Compound, Space group, Theory, Remark, Result
cubic VInF₃, Pm3̄m, PBE0, -, volume of the conventional unit cell (Z = 1) 74.32 Å³; volume per atom 14.86 Å³
MgPd6BSb, F-43m, r2SCAN meta-GGA, -, unit cell volume 540.7 Å³; number of formula units Z 4
tetragonal CsRb₃Se₂, P4̄m2, DFT (PBEsol), -, conventional cell volume (6 atoms) 260.2 Å³; volume per atom 43.36 Å³
trigonal Mo₃Co₄Sn₂, P3̄m1, HSE06 hybrid DFT, doubtful, conventional cell volume 131.2 Å³; number of formula units Z 1
rhombohedral HfNbC₂, R3̄m, DFT (PBEsol), -, unit-cell volume (hexagonal axes) 138.9 Å³; number of atoms in the cell 12; volume per atom 11.58 Å³
trigonal PbSi₃C₂Ge₂, P3m1, PET-OMAD-S (machine-learned potential), -, unit-cell volume 129.8 Å³; number of formula units Z 1; volume per atom 16.23 Å³
monoclinic Ga₈Te₃Se₅, Cm, PET-OMAD-S+D3(BJ) (machine-learned potential), -, volume of the conventional unit cell (32 atoms) 791.0 Å³
MgHg5S6, C222, BEEF-vdW, -, volume of the unit cell 647.6 Å³; number of formula units Z 2
tetragonal TiNbNi₂, P4/mmm, r2SCAN meta-GGA, -, unit cell volume (4 atoms) 54.96 Å³
hexagonal Mn₂PdTe₃, P6̄m2, r2SCAN+rVV10, -, unit-cell volume 278.0 Å³; number of atoms in the cell 12
monoclinic Cd₂Zn₂Se₃Te, C2, MACE-MPA-0 (machine-learned potential), -, unit-cell volume (16 atoms) 451.5 Å³
Ni5In, P-62m, r2SCAN meta-GGA, doubtful, unit cell volume 71.94 Å³; number of formula units Z 1
NaTl-type LiIn, -, MACE-MPA-0 (machine-learned potential), -, conventional cell volume (Z = 8) 325.2 Å³
orthorhombic SrPdHfTe₃, Cmcm, r2SCAN+rVV10, -, unit cell volume 646.1 Å³; number of formula units Z 4; volume per atom 26.92 Å³
hexagonal ZnAl₂GeO₆, P6̄m2, DFT-LDA, -, volume of the unit cell (10 atoms) 100.2 Å³; volume per atom 10.02 Å³
orthorhombic Nb₃Ru₅Ni₄, Pmmm, r2SCAN meta-GGA, -, unit cell volume (12 atoms) 161.2 Å³
beta-potassium silanide, Pnma, r2SCAN meta-GGA, -, unit cell volume (20 atoms) 319.8 Å³; volume per atom 15.99 Å³
orthorhombic Mg₂CdWO₆, Imm2, DFT-LDA, -, conventional cell volume 289.4 Å³; number of atoms in the cell 20
orthorhombic LuScS₂Br₂, Pmm2, optB88-vdW, -, volume of the unit cell 159.3 Å³; number of atoms in the cell 6
tetragonal Au₂RuO₆, P4₂/nnm, r2SCAN meta-GGA, -, unit cell volume (36 atoms) 460.8 Å³
Mg19Cd5Te23, Amm2, r2SCAN+rVV10, -, cell volume V (Z = 2) 3133 Å³
rutile-type zirconium dioxide, P4₂/mnm, r2SCAN meta-GGA, -, cell volume V 77.18 Å³; number of formula units Z 2
Rh5Si3, Pbam, MACE-MPA-0 (machine-learned potential), -, cell volume (16 atoms) 215.6 Å³
trigonal Ba₂SiO₄ (barium orthosilicate), P3̄m1, r2SCAN meta-GGA, -, unit cell volume (Z = 2) 239.1 Å³
tetragonal LiB₃, I4̄m2, r2SCAN meta-GGA, -, volume of the unit cell (24 atoms) 186.7 Å³
tetragonal BeZn₂HgTe₄, P4̄2m, PET-OMat-S (machine-learned potential), -, cell volume V 234.8 Å³; number of atoms in the cell 8
triclinic Na₄WO₅, P1̄, r2SCAN meta-GGA, -, unit cell volume 237.4 Å³; number of atoms in the cell 20; volume per atom 11.87 Å³
Ti6ZnSb2, P-62m, HSE06 hybrid DFT, -, cell volume V (Z = 1) 159.7 Å³
orthorhombic Sr₂MnO₃, Immm, optPBE-vdW, -, unit cell volume 181.1 Å³; number of formula units Z 2
hexagonal Sc₅Pb₃, P6₃/mcm, r2SCAN+rVV10, -, volume of the unit cell (16 atoms) 383.4 Å³
HfNb3Ag4Ge8, I4mm, DFT (PBEsol), -, cell volume V (Z = 2) 531.3 Å³; volume per atom 16.60 Å³
monoclinic BaMg₂BiAs, C2/m, DFT-LDA, -, unit-cell volume 577.3 Å³; number of formula units Z 4; volume per atom 28.87 Å³